Simulation summary

Crystal & Space group & System & Functional & Remark & Result \\
\hline
CoRaP$_{2}$O$_{7}$ & P$\bar{1}$ & - & r2SCAN+U shifted to the HSE06 gap & - & onset of direct absorption at 1 per μm 5.32 eV; calculated onset above band gap 0.37 eV; direct absorption at 589 nm 0.00 per μm; efficiency of an ideal solar cell 0.5 μm thick by direct absorption 0.0 % \\
MoMnIrGe & F-43m & +2% uniaxial strain along [001], other dimensions held & GGA-PBEsol & doubtful & net moment 0.53 μB/atom \\
Ca$_{4}$SbAsO & I4mm & - & r²SCAN & - & electronic permittivity 7.23; ionic permittivity 11.1; refractive index 2.69; birefringence 0.074; reflectance below the gap 0.210; electronic polarisability 27.4 Å³ per formula unit \\
intermetallic VPd$_{5}$Au$_{4}$ & P4/mmm & - & r²SCAN & - & mean Bader basin volume (V) 10.4 Å³; mean Bader basin volume (Pd) 15.7 Å³; mean Bader basin volume (Au) 17.3 Å³ \\
CsRb2TlBi2 & Ibam & - & r2SCAN+rVV10 & - & field gradient Vzz (Cs) -11.2 ×10²¹ V/m²; field gradient's asymmetry (Cs) 0.18; quadrupole coupling size (Cs) 0.930 MHz; highest NQR line (Cs) 0.199 MHz; field gradient Vzz (Rb) -4.78 ×10²¹ V/m²; field gradient's asymmetry (Rb) 0.38 \\
In9GaBi2 & P4/mmm & - & r²SCAN & - & unscreened plasma energy of free electrons 6.77 eV; least unscreened plasma energy over polarisations 6.53 eV; lowest plasmon 11.24 eV; plasmonic quality −ε1/ε2 at 633 nm 1.5; sunlight absorbed by an opaque piece 14 %; daylight through a 10 nm film 13 % \\
intermetallic Ni$_{5}$Pt$_{7}$ & Pmm2 & - & r²SCAN & - & plasma frequency 5.29 eV; rms Fermi velocity 4.98 ×10⁵ m/s; resistivity times mean free path 10.5 ×10⁻¹⁶ Ω m²; lowest plasma frequency 3.89 eV; highest plasma frequency 6.80 eV; resistivity times mean free path along best axis 6.35 ×10⁻¹⁶ Ω m² \\
radium iron sulfide RaFe$_{2}$S$_{4}$ & I4/m & - & r²SCAN & - & net moment 0.00 μB/atom \\
yttrium bismuth telluride Y$_{6}$Bi$_{5}$Te$_{7}$ & C222 & (0 1 0) slab & r2SCAN+rVV10 & - & surface energy 0.63 J/m2 \\
NaSnCO$_{7}$P & P2$_{1}$/m & - & r²SCAN & - & energy above hull 33 meV/atom; cohesive energy 5.17 eV/atom; density 3.32 g/cm³; formation energy with spin-orbit coupling -1.965 eV/atom \\
InCu$_{2}$BS$_{4}$ & I$\bar{4}$ & - & r²SCAN & - & density 4.528 g/cm³; mean distance to the nearest neighbour 2.107 Å; lattice constant a 5.219 Å; lattice constant c 10.26 Å; mean distance from the In site to its 4 nearest neighbours 2.465 Å \\
yttrium nickel tin germanide Y$_{4}$Ni$_{2}$SnGe$_{4}$ & C2/m & - & r²SCAN & - & interband ε2 (0.5 eV) 57; interband ε2 (0.75 eV) 36; interband ε2 (1 eV) 34; interband ε2 (1.25 eV) 30; interband ε2 (1.5 eV) 25; interband ε2 (2 eV) 20 \\
intermetallic Y$_{2}$Pd$_{4}$InGa$_{3}$ & P$\bar{4}$m2 & - & r²SCAN & - & unscreened plasma energy of free electrons 4.86 eV; least unscreened plasma energy over polarisations 3.97 eV; lowest plasmon 13.06 eV; plasmonic quality −ε1/ε2 at 633 nm 0.89; sunlight absorbed by an opaque piece 35 %; daylight through a 10 nm film 44 % \\
β-RbCrCl3 & C2/m & (100) surface, 6.0 Å film & SOGGA & not the ground state; doubtful: it includes the strain energy of another functional's geometry & surface energy 0.13 J/m2 \\
largely disordered HfRu gate electrode on a-ZrO$_{2}$, interfacial oxygen 2 nm⁻² & - & - & r2SCAN with HSE06 band edges & a learned potential made the glass; doubtful & hole barrier 3.982 eV \\
palladium gallium antimonide Pd$_{6}$GaSb$_{2}$ & P$\bar{6}$2m & - & r²SCAN & - & states at the Fermi level 0.17 per eV per atom \\